1. BiAlPAs [P-4m2, no. 115]: PET-MAD-S 1.6 (machine-learned potential) minimum optical phonon frequency ω_min at the Γ point (imaginary modes negative) -74.57 1/cm
2. delta′-SrSiO3 [P21/c], Si vacancy, site 4e at 0.16 0.09 0.41: r2SCAN with HSE06 band edges number of unpaired electrons in the -4 charge state 0.00
3. Ba2HfO4 [I4/mmm], at 300 K: r²SCAN ω at 50% κph accumulation 57 1/cm, ω at 90% κph accumulation 300 1/cm
4. CaTiS3 [Pnma, no. 62]: r²SCAN electron effective mass 0.45 mₑ